First-principles data

BaLa2Ge2S8 (Cc)
functional: r²SCAN+rVV10 and r²SCAN
electron Fröhlich coupling constant: 2.69
electron polaron binding energy: 76 meV
conduction-band polaron mass: 2.1 mₑ
average energy of the polar longitudinal-optic modes: 27 meV

BaErCuS3 (Cmcm), at 600 K
functional: r2SCAN
percentage ratio of third-order to harmonic forces under classical thermal sampling: 27
percentage contribution of four-phonon processes to the scattering of heat-carrying phonons: 23
percentage of κ_lat carried by phonon coherences: 13

stannous pyrophosphate (Sn2P2O7) (P-1)
functional: r²SCAN+rVV10
calculated energy gap: 3.02 eV

Y7Ru2Te2 (Imm2), (011) surface
functional: r2SCAN
E_surf: 0.72 J m-2

Zn3TeSe2 (Cc)
functional: r²SCAN+rVV10
mass density: 5.50 g/cm³
E_compound − E_competing phases: 14 meV atom⁻¹
cohesive energy Ec: 2.88 eV per atom

Ba6Se3SCl2 (C2/m)
functional: r²SCAN+rVV10
DOS at the Fermi level: 0.33 per eV per atom

Ta3Nb5Pt2 (Amm2)
functional: HISS
calculated energy gap: 0.00 eV

AlSiS (R-3m)
functional: HSE06
calculated minimum vertical gap between the valence and conduction bands: 2.16 eV

lead bromide iodide (PbIBr) (Pnma)
functional: r²SCAN+rVV10
effective mass of electrons: 0.46 mₑ

rock-salt TiC (Fm-3m), Ca substituting for Ti, 1 in 16
functional: r2SCAN
mean density of states in a window of roughly ±0.4 eV centred on EF: 0.216 states/eV per atom

Pd3V2S8 (P-3m1)
functional: r²SCAN + spin-orbit coupling
remark: The undoped crystal's own electrons and holes change the coefficient by 10 μV/K or more up to 10¹⁹ per cm³ at 900 K, and the second set's often at heavier doping and lower temperature too. Those values hang on the gap, and on giving electrons and holes the same relaxation time. r2SCAN usually makes a gap too narrow. HSE06 gives these bands a gap of 1.71 eV
undoped electrical conductivity over relaxation time along the a axis at 600 K: 0.00046 ×10¹⁸ per Ω m s
undoped electrical conductivity over relaxation time along the a axis at 900 K: 0.020 ×10¹⁸ per Ω m s
conductivity-to-relaxation-time ratio (undoped, c direction, 600 K): 0.0011 ×10¹⁸ per Ω m s
conductivity-to-relaxation-time ratio (undoped, c direction, 900 K): 0.047 ×10¹⁸ per Ω m s

C2H5N2Cl (Cmc21)
functional: r²SCAN+rVV10
EFG tensor eigenvalue Vzz for Cl: -2.60 ×10²¹ V/m²
η of the EFG at Cl: 0.08
absolute value of eQV_zz/h at the chlorine nucleus: 5.13 MHz
position of the highest-frequency peak in the chlorine NQR spectrum: 2.57 MHz